| crystal | symmetry | system | functional | result |
|---|---|---|---|---|
| calcite CaCO3 | R-3c | +3% uniaxial strain along [0001], other dimensions held | DFT-PBEsol | average nearest-neighbor distance 1.512 Å; shortest O–neighbor distance in the first coordination shell 1.296 Å; maximum distance from O to its first-shell neighbors 1.296 Å |
| Hg3Zn2CdS3Se3 | P31m | (10-10) surface, 18.5 Å film | DFT (r2SCAN) | average nearest-neighbor distance 2.431 Å; geometric slab thickness excluding atomic radii 17.03 Å; shortest nearest-neighbor distance 2.246 Å |
| Zr3Si (110) | P42/n | 7.7 Å film | DFT (r2SCAN) | average nearest-neighbor distance 2.765 Å; geometric slab thickness excluding atomic radii 5.768 Å; shortest nearest-neighbor distance 2.733 Å |
| ordered Mg0.5Hg0.5Se | P-4m2 | on the lattice of MgCdSe2 | DFT-PBEsol | average nearest-neighbor distance 2.582 Å; mean distance d_avg of the 4 nearest atoms from the Hg site 2.648 Å |
| TlTaS3 (010) | Pnma | 3.5 Å film | DFT (r2SCAN) | average nearest-neighbor distance 2.400 Å; geometric slab thickness excluding atomic radii 2.736 Å; shortest nearest-neighbor distance 2.221 Å |
| V3HfCN3 | P4mm | on the lattice of Ti3HfCN3 | DFT-PBEsol | average nearest-neighbor distance 2.040 Å; mean distance d_avg of the 6 nearest atoms from the V site 2.152 Å |
| Al4GeO8 | C2/m | (001) surface, 22.8 Å film | DFT-PBE | average nearest-neighbor distance 1.805 Å; geometric slab thickness excluding atomic radii 22.06 Å; shortest nearest-neighbor distance 1.725 Å |
| MnFeGe2 | P21 | (001) surface, 4.7 Å film | DFT-PBE | average nearest-neighbor distance 2.397 Å; geometric slab thickness excluding atomic radii 3.079 Å; shortest nearest-neighbor distance 2.383 Å |
| PMW (Pb2MgWO6) | Fm-3m | on the lattice of Ba2MgWO6 | DFT (r2SCAN) | average nearest-neighbor distance 2.145 Å; mean distance d_avg of the 12 nearest atoms from the Pb site 2.870 Å |
| α-germanium(II) selenide | Pnma | two-dimensional crystal, 4 layers | rev-vdW-DF2 | average nearest-neighbor distance 2.573 Å; distance between the outermost atomic planes 19.18 Å; average spacing between adjacent layers 5.518 Å |
| MgZnTe2 | P-4m2 | -4.5% biaxial strain in the (001) plane, other dimensions held | DFT-PBEsol | average nearest-neighbor distance 2.600 Å; shortest Mg–neighbor distance in the first coordination shell 2.687 Å; maximum distance from Mg to its first-shell neighbors 2.687 Å |
| tetragonal PbTiO3 | P4mm | +2% biaxial strain in the (001) plane, other dimensions held | DFT-PBEsol | average nearest-neighbor distance 2.000 Å; shortest Pb–neighbor distance in the first coordination shell 2.493 Å; maximum distance from Pb to its first-shell neighbors 2.851 Å |